orthorhombic In2W3O12, neutral V_O, Wyckoff position 8d at (0.14, 0.08, 0.9), in the O-rich limit; DFT-r2SCAN; unrelaxed formation energy 5.54 eV; change of net moment 0.0 μB
cation-ordered rock-salt Li3NbO4, neutral V_Li, lithium chemical potential at its upper limit; DFT-r2SCAN; unrelaxed formation energy 5.75 eV; change of net moment 0.8 μB
Ti3TaN4 (Pm-3m, cubic), neutral V_Ti, titanium chemical potential at its upper limit; DFT-r2SCAN; unrelaxed formation energy 2.78 eV; change of net moment 0.0 μB
pyrochlore Lu2Sn2O7, neutral V_O, Wyckoff site 48f, x = 0.41, y = 0.12, z = 0.12, O-rich chemical potential; DFT-r2SCAN; unrelaxed formation energy 5.17 eV; change of net moment 0.0 μB
Ca2CuZn2P3 (P63/mmc, hexagonal), neutral V_Zn, zinc chemical potential at its upper limit; DFT-r2SCAN; unrelaxed formation energy 1.48 eV; change of net moment 0.0 μB
ordered ZnSe0.875S0.125 (F-43m, cubic), neutral V_Se, 4a position, fractional coordinates 0, 0, 0, selenium-rich environment; DFT-r2SCAN; unrelaxed formation energy 4.54 eV; change of net moment 0.0 μB
alpha-Hf, neutral V_Hf, hafnium chemical potential at its upper limit; DFT-r2SCAN; unrelaxed formation energy 2.63 eV
rock-salt YSb, neutral V_Y, yttrium chemical potential at its upper limit; r2SCAN+rVV10; unrelaxed formation energy 5.46 eV
Fe3Pd8 (C2/m, monoclinic), neutral V_Pd, 4i, frac. coords. 0.45 0 0.18, μ_Pd at the Pd-rich limit; DFT-r2SCAN; unrelaxed formation energy 1.45 eV; change of net moment -0.1 μB
pyrochlore Ca2Nb2O7, neutral V_O, 8a position, fractional coordinates 0.12, 0.12, 0.12, oxygen-rich environment; DFT-r2SCAN; unrelaxed formation energy 6.01 eV
CuAl2Si2O7F2 (Pnma, orthorhombic), neutral V_Cu, copper chemical potential at its upper limit; DFT-r2SCAN; unrelaxed formation energy 5.68 eV; change of net moment 1.1 μB
1T-LiVS2, neutral v_Li, lithium chemical potential at its upper limit; DFT-r2SCAN; unrelaxed formation energy 2.57 eV
ordered Cd0.75Zn0.25Te (I-42m, tetragonal), neutral V_Te, tellurium chemical potential at its upper limit; r2SCAN+rVV10; unrelaxed formation energy 3.92 eV; change of net moment 0.0 μB
ordered Cd0.25Zn0.75Se (P-43m, cubic), neutral V_Se, selenium chemical potential at its upper limit; DFT-r2SCAN; unrelaxed formation energy 4.34 eV; change of net moment 0.0 μB
Mo2BC (Cmcm, orthorhombic), neutral V_Mo, Mo-rich chemical potential, lattice site 4c, frac. coords. [0, 0.32, 0.25]; DFT-r2SCAN; unrelaxed formation energy 2.50 eV; change of net moment 0.0 μB
PrCd2 (P6/mmm, hexagonal), neutral V_Cd, cadmium chemical potential at its upper limit; DFT-r2SCAN; unrelaxed formation energy 1.54 eV
In3SnO6 (R-3, rhombohedral), neutral V_In, indium chemical potential at its upper limit; DFT-r2SCAN; unrelaxed formation energy 0.89 eV
BaTa6O16 (Amm2, orthorhombic), neutral V_Ta, 2b site (0.5, 0, 0.41), under Ta-rich conditions; DFT-r2SCAN; unrelaxed formation energy 20.24 eV; change of net moment 1.1 μB
La6P2Se3S (C2/m), neutral P vacancy, P-rich; r2SCAN+rVV10; unrelaxed formation energy 4.70 eV
Lu2Cu2O5 (Pna21), neutral O vacancy, site 4a at 0.12 0.33 0.16, O-rich; DFT-r2SCAN; unrelaxed formation energy 3.83 eV; change of net moment 2 μB
Ti2In5 (P4/mbm, tetragonal), neutral V_Ti, titanium chemical potential at its upper limit; DFT-r2SCAN; unrelaxed formation energy 1.53 eV; change of net moment 1.4 μB
ordered GeSe0.5S0.5 (R3m, rhombohedral), neutral V_S, sulfur chemical potential at its upper limit; r2SCAN+rVV10; unrelaxed formation energy 2.77 eV; change of net moment 0.0 μB
ZrNi4In (F-43m, cubic), neutral V_In, indium chemical potential at its upper limit; DFT-r2SCAN; unrelaxed formation energy 2.27 eV
Ag2PdO2 (Immm), neutral Pd vacancy, Pd-rich; DFT-r2SCAN; unrelaxed formation energy 2.59 eV; change of net moment 0.0 μB